crystal & symmetry & method & static refractive index n(0) averaged over directions \\
\hline
Ca$_5$SSe$_4$ & Immm & DFT (PBEsol) & 2.392 \\